Simulation summary

crystal; space group; system; method; relative coherence contribution to the lattice thermal conductivity at 300 K (BTE, r2SCAN, one element's mass changed) [%]; four-phonon scattering fraction for heat-carrying modes at 300 K from the Boltzmann transport equation with r2SCAN and an altered atomic mass for one element [%]; mean free path Λ50 at which the normalized cumulative κ_lat reaches 0.5 (r²SCAN BTE, one element's mass modified, T = 300 K) [nm]; κL along a at 300 K (BTE, r2SCAN, one element's mass modified) [W/m·K]; κL along b at 300 K (r2SCAN, phonon BTE, modified mass for one element) [W/m·K]; r²SCAN Boltzmann transport lattice thermal conductivity κ_lat along c at 300 K with an artificial mass for one element [W/m·K]
delafossite copper scandium oxide; R-3m; temperature: 300, mass of: Cu, mass: 10.0; Boltzmann equation in r²SCAN, with Cu's mass set to 10; 0.62; 11.4; 112.4; 26.07; 26.07; 33.86
lithium metagermanate; Cmc2_1; temperature: 300, mass of: Ge, mass: 28.1; Boltzmann equation in r²SCAN, with Ge's mass set to 28.1; 2.98; 6.8; 37.5; 10.99; 13.31; 18.00